Compound	Space group	Theory	Result
Na3AlCr2S6	C2/m	r2SCAN	electron density of states mass 2.7 m_e; effective density of conduction states at 300 K 1.1e+20 per cm³; distance to the next conduction band of its spin 0.12 eV; distance to the conduction bottom of the other spin 0.23 eV; hole mass 3.1 m_e; hole density of states mass 3.8 m_e
Mg(VO)4(PO4)4	P1	r2SCAN+U	electron density of states mass 6.3 m_e; effective density of conduction states at 300 K 3.9e+20 per cm³; distance to the next conduction band of its spin 0.10 eV; distance to the conduction bottom of the other spin 0.02 eV; hole mass 8.2 m_e; hole density of states mass 7.9 m_e
Na4Ce3YS8	R-3m	r2SCAN	electron density of states mass 0.77 m_e; effective density of conduction states at 300 K 1.7e+19 per cm³; distance to the next conduction band of its spin 0.02 eV; distance to the conduction bottom of the other spin 0.14 eV; hole density of states mass 23 m_e; effective density of valence states at 300 K 2.8e+21 per cm³
KIn2Sn2Br7	Imm2	r2SCAN+rVV10	electron density of states mass 1.3 m_e; effective density of conduction states at 300 K 3.7e+19 per cm³; distance to the next conduction band 0.02 eV; hole mass 0.49 m_e; hole density of states mass 2.4 m_e; effective density of valence states at 300 K 9.4e+19 per cm³
Nb3SeI4Br3	P3m1	r2SCAN+rVV10	electron density of states mass 5.2 m_e; effective density of conduction states at 300 K 3e+20 per cm³; distance to the next conduction band 0.72 eV; hole mass 6.8 m_e; hole density of states mass 15 m_e; effective density of valence states at 300 K 1.4e+21 per cm³
Cu3TaTe3S	R3m	r2SCAN+rVV10	electron density of states mass 2.5 m_e; effective density of conduction states at 300 K 1e+20 per cm³; distance to the next conduction band 0.40 eV; hole mass 0.44 m_e; hole density of states mass 0.43 m_e; effective density of valence states at 300 K 7.1e+18 per cm³
NaGaSbH	P3m1	r2SCAN	electron density of states mass 0.99 m_e; effective density of conduction states at 300 K 2.5e+19 per cm³; distance to the next conduction band 1.28 eV; hole mass 0.38 m_e; hole density of states mass 1.2 m_e; effective density of valence states at 300 K 3.4e+19 per cm³
RaCN2	R-3m	r2SCAN	electron density of states mass 0.53 m_e; effective density of conduction states at 300 K 9.5e+18 per cm³; distance to the next conduction band 3.12 eV; hole mass 1.4 m_e; hole density of states mass 4.4 m_e; effective density of valence states at 300 K 2.3e+20 per cm³
CaY2BiO6	R3	r2SCAN	electron density of states mass 22 m_e; effective density of conduction states at 300 K 2.6e+21 per cm³; distance to the next conduction band of its spin 3.78 eV; hole mass 33 m_e; hole density of states mass 26 m_e; effective density of valence states at 300 K 3.2e+21 per cm³
KNa2TiF6	P1	r2SCAN+U	electron density of states mass 42 m_e; effective density of conduction states at 300 K 6.7e+21 per cm³; distance to the next conduction band of its spin 0.00 eV; distance to the conduction bottom of the other spin 0.65 eV; hole density of states mass 25 m_e; effective density of valence states at 300 K 3.2e+21 per cm³
ordered Ba0.5Sr1.5CaMoO6	R3m	r2SCAN	electron density of states mass 2.7 m_e; effective density of conduction states at 300 K 1.1e+20 per cm³; distance to the next conduction band 0.38 eV; hole mass 2.5 m_e; hole density of states mass 5.4 m_e; effective density of valence states at 300 K 3.1e+20 per cm³
C28H34N4O4	P-1	r2SCAN+rVV10	electron density of states mass 16 m_e; effective density of conduction states at 300 K 1.6e+21 per cm³; distance to the next conduction band 0.69 eV; hole mass 6.6 m_e; hole density of states mass 7.9 m_e; effective density of valence states at 300 K 5.6e+20 per cm³
CsReO2F4	P-421m	r2SCAN+rVV10	electron density of states mass 35 m_e; effective density of conduction states at 300 K 5.2e+21 per cm³; distance to the next conduction band 0.00 eV; hole density of states mass 37 m_e; effective density of valence states at 300 K 5.7e+21 per cm³; distance to the next valence band 0.00 eV
MnCr3(PO4)6	P1	r2SCAN+U	electron density of states mass 6.1 m_e; effective density of conduction states at 300 K 3.8e+20 per cm³; distance to the next conduction band of its spin 0.01 eV; distance to the conduction bottom of the other spin 1.85 eV; hole mass 8.5 m_e; hole density of states mass 5.5 m_e
Fe5(PO4)4	P-1	r2SCAN+U	electron density of states mass 19 m_e; effective density of conduction states at 300 K 2.2e+21 per cm³; distance to the next conduction band of its spin 0.01 eV; hole density of states mass 30 m_e; effective density of valence states at 300 K 4.2e+21 per cm³; distance to the next valence band of its spin 0.00 eV
LiInO2	I41/amd	r2SCAN	electron density of states mass 0.31 m_e; effective density of conduction states at 300 K 4.3e+18 per cm³; distance to the next conduction band 3.36 eV; hole mass 1.3 m_e; hole density of states mass 5.5 m_e; effective density of valence states at 300 K 3.2e+20 per cm³
C10H16N6O4S	P-1	r2SCAN+rVV10	electron density of states mass 11 m_e; effective density of conduction states at 300 K 9.1e+20 per cm³; distance to the next conduction band 0.01 eV; hole mass 3.5 m_e; hole density of states mass 5.5 m_e; effective density of valence states at 300 K 3.3e+20 per cm³
Cs4CaSn3Br12	Im-3m	r2SCAN+rVV10	electron density of states mass 1.3 m_e; effective density of conduction states at 300 K 3.6e+19 per cm³; distance to the next conduction band 0.00 eV; hole mass 0.21 m_e; hole density of states mass 0.19 m_e; effective density of valence states at 300 K 2.1e+18 per cm³
K6Si2OS6	P21/c	r2SCAN+rVV10	electron density of states mass 0.40 m_e; effective density of conduction states at 300 K 6.5e+18 per cm³; distance to the next conduction band 0.73 eV; hole mass 8.5 m_e; hole density of states mass 9.8 m_e; effective density of valence states at 300 K 7.7e+20 per cm³
Ag3PO4	P-43n	r2SCAN	electron density of states mass 0.40 m_e; effective density of conduction states at 300 K 6.4e+18 per cm³; distance to the next conduction band 3.47 eV; hole mass 1.7 m_e; hole density of states mass 3.4 m_e; effective density of valence states at 300 K 1.6e+20 per cm³
MgB2O4	Pbcn	r2SCAN	electron density of states mass 0.50 m_e; effective density of conduction states at 300 K 8.9e+18 per cm³; distance to the next conduction band 0.85 eV; hole mass 4.2 m_e; hole density of states mass 5.9 m_e; effective density of valence states at 300 K 3.6e+20 per cm³
C12H8N2O4S2	C2/c	r2SCAN+rVV10	electron density of states mass 13 m_e; effective density of conduction states at 300 K 1.2e+21 per cm³; distance to the next conduction band 0.00 eV; hole mass 14 m_e; hole density of states mass 12 m_e; effective density of valence states at 300 K 1e+21 per cm³
VI2	R-3m	r2SCAN+U+rVV10	electron density of states mass 8.0 m_e; effective density of conduction states at 300 K 5.7e+20 per cm³; distance to the next conduction band of its spin 0.00 eV; hole mass 4.9 m_e; hole density of states mass 4.5 m_e; effective density of valence states at 300 K 2.4e+20 per cm³
Rb2MnSc2Se6	C2/m	r2SCAN+rVV10	electron density of states mass 2.9 m_e; effective density of conduction states at 300 K 1.2e+20 per cm³; distance to the next conduction band of its spin 0.06 eV; distance to the conduction bottom of the other spin 0.78 eV; hole mass 0.57 m_e; hole density of states mass 0.82 m_e